DFT results

1. orthorhombic LaSnO2Br [#42]: DFT-PBEsol cell volume V 1150 Å³, number of atoms in the cell 60, volume per atom 19.17 Å³
2. trigonal CsVMo2O8 [#164]: SCAN cell volume V 223.0 Å³, number of formula units Z 1
3. K2PdS3 [C2/m]: DFT-r2SCAN cell volume V (24 atoms) 563.6 Å³
4. tetragonal Ru2Al3 [#139]: DFT-r2SCAN cell volume V (10 atoms) 135.1 Å³, volume per atom 13.51 Å³
5. theta-Al2O3: DFT-r2SCAN cell volume V 187.3 Å³, number of formula units Z 4
6. Rh5Ge3 [Cmmm]: DFT-PBEsol cell volume V 219.9 Å³, number of atoms in the cell 16
7. ZrFe3Ge2 [P63/mmc]: DFT-r2SCAN cell volume V 175.1 Å³, number of formula units Z 2
8. rock-salt ZrN [#225]: DFT-r2SCAN cell volume V 96.22 Å³, number of atoms in the cell 8
9. orthorhombic Ga2AlAs3 [#21]: SevenNet-0 (machine-learned potential) cell volume V (24 atoms) 568.7 Å³
10. monoclinic Cd4SbPI2 [#7]: r2SCAN+rVV10 cell volume V 548.0 Å³, number of formula units Z 2
11. tetragonal Ac2La4O8IBr [#139]: SevenNet-l3i5 (machine-learned potential) cell volume V 690.4 Å³, number of atoms in the cell 32
12. orthorhombic Ga3B2As4Sb [#44]: DFT-PBEsol cell volume V 392.7 Å³, number of atoms in the cell 20
13. tetragonal NiFe2ZnN [#123]: optB88-vdW cell volume V (Z = 1) 54.15 Å³
14. rhombohedral Li4Bi3SbSe8 [#166]: r2SCAN+rVV10 cell volume V (hexagonal axes) 1138 Å³, number of formula units Z 3
15. tetragonal TiCuAl6 [#123]: rMS-RPBEl cell volume V 124.2 Å³, number of atoms in the cell 8
16. Hf4AlC2As [P-6m2]: r2SCAN-L cell volume V 129.4 Å³, number of formula units Z 1
17. cubic AgGaC4N4 [#215]: DFT-r2SCAN cell volume V (Z = 1) 235.2 Å³, volume per atom 23.52 Å³
18. tetragonal PuOs2Si2 [#139]: DFT-r2SCAN cell volume V (10 atoms) 169.5 Å³
19. tetragonal ScGeTaN4 [#76]: DFT-r2SCAN cell volume V (28 atoms) 324.0 Å³
20. half-Heusler HfPtGe [F-43m]: rSCAN cell volume V 230.7 Å³, number of formula units Z 4
21. orthorhombic AgIn2SbTe2 [#36]: DFT-HSE06 cell volume V (Z = 4) 838.2 Å³
22. Pd5CoGeSi2 [Amm2]: DFT-PBE cell volume V (Z = 2) 258.0 Å³, volume per atom 14.33 Å³
23. Hg2STe [P4/mmm]: CHGNet 0.3.0 (machine-learned potential) (remark: doubtful: it relaxed to a cell whose proportions differ from the given one's by over 8%) cell volume V (4 atoms) 108.4 Å³, volume per atom 27.11 Å³
24. Cs3InO3 [P21/c]: DFT-HSE06 cell volume V 715.4 Å³, number of atoms in the cell 28